We ran r2SCAN+rVV10 on SnCeNa2Cl8 (space group P2/m) and found that its Ce 5d orbital occupancy per atom is 1.6, its Ce 4f orbital occupancy per atom is 1.1, its Sn 5s orbital occupancy per atom is 1.6, its band center ε_5s − EF of occupied Sn states is -5.76 eV and its Sn 5p orbital occupancy per atom is 1.4.